D1a MoNi4 by r²SCAN -> bulk modulus B 249 GPa
SrCa3Rh in P-1 by r²SCAN -> bulk modulus B 21 GPa
La4YSb5 in I4/m by r2SCAN+rVV10 -> bulk modulus B 59 GPa
CrNi4 in I4/m by MACE-MPA-0 (machine-learned potential) -> bulk modulus B 205 GPa
SrCoGe3 in I4mm by r²SCAN -> bulk modulus B 87 GPa
NaAg3O2 in Ibam by r²SCAN -> bulk modulus B 69 GPa
Ru4As3 in Pnma by r²SCAN -> bulk modulus B 203 GPa
MgCdZn2Te4 in I-42m by r2SCAN+rVV10 -> bulk modulus B 46 GPa
Sc3Mn4Ge4 in Immm by r²SCAN -> bulk modulus B 92 GPa
ordered W0.4Mo0.6C in P-6m2 by GGA-PBEsol -> bulk modulus B 387 GPa
ordered ScSe0.5S0.5 in R3m by r²SCAN -> bulk modulus B 97 GPa
AlPO4 in C2 by r2SCAN+rVV10 -> bulk modulus B 10 GPa; vs experimental value: AlPO4 (berlinite, P3121): bulk modulus 36 GPa (single crystal, isothermal, K' assumed 4, diamond anvil cell XRD)